Within DFT (PBE), zinc-blende ZnTe is found to have a unit cell volume (Z = 4) of 236.0 Å³.

Within r2SCAN+rVV10, Au2Ba3 (space group R-3) is found to have a unit cell volume (hexagonal axes) of 1660 Å³ and a number of atoms in the cell of 45.